Computed values

crystal & symmetry & system & theory & RPBE ΔE$_{ads}$(*H) [eV] & RPBE ΔE$_{ads}$(*S) [eV] & RPBE adsorption energy difference E$_{ads}$(H) − E$_{ads}$(S) [eV] \\
\hline
orthorhombic CuAu$_4$Ga & Cmmm & (131) slab, slab: large & RPBE & 0.14 & -0.65 & 0.80 \\